DFT results

Task: estimate the DFT-r2SCAN result for ordered Sr1.5Ca3.5Ga2 (#12).
Answer: E_above_hull 59 meV per atom, cohesive energy 2.52 eV per atom, DOS at EF 0.54 per eV per atom, bare electronic specific heat coefficient γ 8.96 mJ/(mol K²) and mass density 2.90 g/cm3

Task: estimate the DFT-r2SCAN result for Ag2 Al1 In1 Y4 (#166).
Answer: E_above_hull 13 meV per atom, cohesive energy 3.97 eV per atom, DOS at EF 0.60 per eV per atom, bare electronic specific heat coefficient γ 11.20 mJ/(mol K²) and mass density 5.98 g/cm3

Task: estimate the DFT-r2SCAN result for Au1 Ge1 La1 (#186).
Answer: E_above_hull 0.0 meV per atom, cohesive energy 4.72 eV per atom, DOS at EF 0.19 per eV per atom, bare electronic specific heat coefficient γ 1.35 mJ/(mol K²), mass density 9.46 g/cm3 and formation energy E_f calculated with spin–orbit coupling (SOC) -0.997 eV per atom

Q: What does r2SCAN+U give for Cu4 Fe1 Li3 O8 (#12)?
A: The E_above_hull is 53 meV per atom, the DOS at EF is 0.25 per eV per atom, the bare electronic specific heat coefficient γ is 9.4 mJ/(mol K²) and the mass density is 5.31 g/cm3.

Q: What does DFT-r2SCAN give for Ge1 Pd5 Sc1 (#123)?
A: The E_above_hull is 0.0 meV per atom, the cohesive energy is 4.81 eV per atom, the DOS at EF is 0.17 per eV per atom, the bare electronic specific heat coefficient γ is 2.87 mJ/(mol K²) and the mass density is 9.68 g/cm3.

Task: estimate the DFT-r2SCAN result for Ba1 In1 Rh1 (#12).
Answer: E_above_hull 0.0 meV per atom, cohesive energy 3.80 eV per atom, DOS at EF 0.60 per eV per atom, bare electronic specific heat coefficient γ 4.23 mJ/(mol K²) and mass density 6.90 g/cm3

Q: What does DFT-r2SCAN give for Ga4 Ni3 (#230)?
A: The E_above_hull is 13 meV per atom, the cohesive energy is 4.02 eV per atom, the DOS at EF is 0.39 per eV per atom, the bare electronic specific heat coefficient γ is 6.44 mJ/(mol K²) and the mass density is 8.29 g/cm3.

Task: estimate the DFT-r2SCAN result for Ba1 Mg11 Pd1 (#12).
Answer: E_above_hull 34 meV per atom, cohesive energy 2.06 eV per atom, DOS at EF 0.52 per eV per atom, bare electronic specific heat coefficient γ 15.9 mJ/(mol K²) and mass density 2.72 g/cm3

Task: estimate the r2SCAN+rVV10 result for CuReBr6 (C2/m).
Answer: E_above_hull 29 meV per atom, cohesive energy 3.00 eV per atom, DOS at EF 0.35 per eV per atom, bare electronic specific heat coefficient γ 6.64 mJ/(mol K²), mass density 5.61 g/cm3 and formation energy E_f calculated with spin–orbit coupling (SOC) -0.366 eV per atom

Q: What does r2SCAN+rVV10 give for KAg3Po2 (C2/m)?
A: The E_above_hull is 10 meV per atom, the cohesive energy is 2.87 eV per atom, the DOS at EF is 0.014 per eV per atom, the bare electronic specific heat coefficient γ is 0.18 mJ/(mol K²), the mass density is 7.56 g/cm3 and the formation energy E_f calculated with spin–orbit coupling (SOC) is -0.259 eV per atom.

Task: estimate the DFT-r2SCAN result for Y2PSe (I41/amd).
Answer: E_above_hull 18 meV per atom, cohesive energy 5.57 eV per atom, DOS at EF 0.32 per eV per atom, bare electronic specific heat coefficient γ 3.00 mJ/(mol K²) and mass density 5.11 g/cm3

Task: estimate the DFT-r2SCAN result for Au1 Nb1 Ta2 (#123).
Answer: E_above_hull 67 meV per atom, cohesive energy 6.50 eV per atom, DOS at EF 0.81 per eV per atom, bare electronic specific heat coefficient γ 7.64 mJ/(mol K²), mass density 15.24 g/cm3 and formation energy E_f calculated with spin–orbit coupling (SOC) -0.080 eV per atom

Task: estimate the DFT-r2SCAN result for Ta2CoAl3 (R-3m).
Answer: E_above_hull 0.0 meV per atom, cohesive energy 5.67 eV per atom, DOS at EF 0.34 per eV per atom, bare electronic specific heat coefficient γ 4.74 mJ/(mol K²), mass density 9.49 g/cm3 and formation energy E_f calculated with spin–orbit coupling (SOC) -0.434 eV per atom

Task: estimate the DFT-r2SCAN result for Ca2 In3 Pd1 (#194).
Answer: E_above_hull 59 meV per atom, cohesive energy 3.20 eV per atom, DOS at EF 0.34 per eV per atom, bare electronic specific heat coefficient γ 4.80 mJ/(mol K²) and mass density 6.16 g/cm3

Q: What does r2SCAN+rVV10 give for I2 Os1 Th2 (#166)?
A: The E_above_hull is 0.0 meV per atom, the cohesive energy is 5.86 eV per atom, the DOS at EF is 0.22 per eV per atom, the bare electronic specific heat coefficient γ is 2.65 mJ/(mol K²), the mass density is 9.06 g/cm3 and the formation energy E_f calculated with spin–orbit coupling (SOC) is -0.994 eV per atom.

Task: estimate the DFT-r2SCAN result for Ca2AgSn8 (P4/mmm).
Answer: E_above_hull 122 meV per atom, cohesive energy 3.19 eV per atom, DOS at EF 0.46 per eV per atom, bare electronic specific heat coefficient γ 12.0 mJ/(mol K²), mass density 6.46 g/cm3 and formation energy E_f calculated with spin–orbit coupling (SOC) -0.180 eV per atom

Q: What does DFT-r2SCAN give for La3 Y2 (#164)?
A: The E_above_hull is 21 meV per atom, the cohesive energy is 3.99 eV per atom, the DOS at EF is 1.09 per eV per atom, the bare electronic specific heat coefficient γ is 12.85 mJ/(mol K²) and the mass density is 5.50 g/cm3.

Q: What does DFT-r2SCAN give for Sc2MgHf2 (R-3m)?
A: The E_above_hull is 59 meV per atom, the cohesive energy is 4.46 eV per atom, the DOS at EF is 0.86 per eV per atom, the bare electronic specific heat coefficient γ is 10.20 mJ/(mol K²), the mass density is 6.68 g/cm3 and the formation energy E_f calculated with spin–orbit coupling (SOC) is 0.037 eV per atom.

Q: What does DFT-r2SCAN give for Ni3 Pd1 Si4 (#11)?
A: The E_above_hull is 32 meV per atom, the cohesive energy is 5.05 eV per atom, the DOS at EF is 0.27 per eV per atom, the bare electronic specific heat coefficient γ is 5.12 mJ/(mol K²) and the mass density is 6.48 g/cm3.

Q: What does DFT-r2SCAN give for In5 Ir1 La1 Pt1 (#44)?
A: The E_above_hull is 45 meV per atom, the cohesive energy is 4.17 eV per atom, the DOS at EF is 0.29 per eV per atom, the bare electronic specific heat coefficient γ is 5.36 mJ/(mol K²), the mass density is 10.01 g/cm3 and the formation energy E_f calculated with spin–orbit coupling (SOC) is -0.567 eV per atom.

Task: estimate the DFT-r2SCAN result for Pd1 Rh1 Te1 (#62).
Answer: E_above_hull 20 meV per atom, cohesive energy 4.24 eV per atom, DOS at EF 0.53 per eV per atom, bare electronic specific heat coefficient γ 3.72 mJ/(mol K²), mass density 10.23 g/cm3 and formation energy E_f calculated with spin–orbit coupling (SOC) -0.285 eV per atom

Q: What does DFT-r2SCAN give for Ge2 Na6 Pt1 (#166)?
A: The E_above_hull is 14 meV per atom, the cohesive energy is 2.45 eV per atom, the DOS at EF is 0.20 per eV per atom, the bare electronic specific heat coefficient γ is 4.14 mJ/(mol K²), the mass density is 3.67 g/cm3 and the formation energy E_f calculated with spin–orbit coupling (SOC) is -0.232 eV per atom.

Task: estimate the DFT-r2SCAN result for Sr2Rh12Sn7 (P-6).
Answer: E_above_hull 36 meV per atom, cohesive energy 4.83 eV per atom, DOS at EF 0.61 per eV per atom, bare electronic specific heat coefficient γ 30.2 mJ/(mol K²), mass density 9.55 g/cm3 and formation energy E_f calculated with spin–orbit coupling (SOC) -0.464 eV per atom

Task: estimate the DFT-r2SCAN result for Fe1 Ni3 P4 Y2 (#115).
Answer: E_above_hull 61 meV per atom, cohesive energy 5.04 eV per atom, DOS at EF 0.48 per eV per atom, bare electronic specific heat coefficient γ 11.2 mJ/(mol K²) and mass density 6.20 g/cm3